The 193Ir Mössbauer spectrum of La5Ir3Ga2 (I213) was studied in DFT (r2SCAN), where its iridium isomer shift referenced to metallic iridium equals 1.92 mm/s.
Within dielectric-dependent PBE0, the a-Ti0.8Zr0.2O2/SiGe3 interface (remark: a learned potential made the glass; this method failed its lab check) is found to have a theoretical electronic band gap of the insulating layer of 4.780 eV.
Within HSE12, rhombohedral InNbO3 (No. 160) is found to have a lowest optical-branch frequency at the BZ center (negative for an imaginary mode) of 90.39 1/cm.
Within hybrid DFT (HSE06), tetragonal Ir2B (No. 136) is found to have a theoretical energy band gap of 0.00 eV.